Computed values

[PBEsol] FeIr2Zn (P4/mmm) (remark: not the ground state): net magnetic moment = 1.63 μB/formula unit
[r2SCAN] K4Au7Ge2 (R-3m): net magnetic moment = 0.00 μB/formula unit
[r2SCAN] padmaite (BiPdSe): net magnetic moment = 0.00 μB/formula unit
[r2SCAN+rVV10] CeCl2F6 (P-1): net magnetic moment = 0.00 μB/formula unit
[r2SCANh] CsLuO2 (R3m): net magnetic moment = 0.00 μB/formula unit
[mBEEF] W2MoVTe8 (P3m1) (remark: another spin order may be lower): net magnetic moment = 1.00 μB/formula unit
[r2SCAN] Ag2HgSiSe2S2 (C2): net magnetic moment = 0.00 μB/formula unit
[r2SCAN] Fe2Pt (Cmmm): net magnetic moment = 6.43 μB/formula unit
[PBEsol] A15 Nb3Si (Pm-3n): net magnetic moment = 0.00 μB/formula unit
[PBEsol] MnFe3Co (Cm) (remark: doubtful): net magnetic moment = 0.08 μB/formula unit
[r2SCAN+rVV10] Sr5N3 (C2/m) (remark: the magnetic order is undecided): net magnetic moment = 0.50 μB/formula unit
[r2SCAN+SOC] TaZrCrRu (P4mm) (remark: another spin order may be lower): net magnetic moment = 0.79 μB/formula unit